Computed values

## bcc iron
GGA-PBE results
cell volume V (2 atoms): 22.63 Å³

## monoclinic N2OTiZr (C2/m)
MACE-MPA-0 (machine-learned potential) results
volume of the conventional unit cell: 250.6 Å³
number of formula units Z: 4
volume per atom: 12.53 Å³

## rhombohedral F3LiZn (R3c)
r2SCAN meta-GGA results
cell volume V (hexagonal axes, 30 atoms): 306.0 Å³

## Al5NP3As (Cm)
GGA-PBE results
unit cell volume: 376.0 Å³
number of atoms in the cell: 20

## Cd3MgS3Te (R3m)
PET-OMAD-S (machine-learned potential) results
unit cell volume (hexagonal axes): 632.7 Å³
number of formula units Z: 3
volume per atom: 26.36 Å³

## TaMn (Pm-3m)
GGA-PBEsol results
unit cell volume (Z = 1): 27.71 Å³
volume per atom: 13.85 Å³

## NaBi12AlTe21 (P3)
r²SCAN+rVV10 results
unit cell volume: 1221 Å³
number of formula units Z: 1

## tetragonal AlCdGaS4 (I-4)
HSE06 hybrid DFT results
cell volume: 321.7 Å³
number of formula units Z: 2

## monoclinic Cu4PbS4Se2Si (Cm)
GGA-PBEsol results
unit cell volume (24 atoms): 475.6 Å³
volume per atom: 19.82 Å³

## tetragonal GaSnZn (I4mm)
r2SCAN meta-GGA results
unit cell volume (6 atoms): 121.1 Å³
volume per atom: 20.18 Å³

## orthorhombic AsIn2O8W (Cmmm)
vdW-DF-C09 results
volume of the unit cell (Z = 2): 292.3 Å³

## monoclinic HfN3NbTi (C2)
GGA-PBEsol results
cell volume: 125.3 Å³
number of formula units Z: 2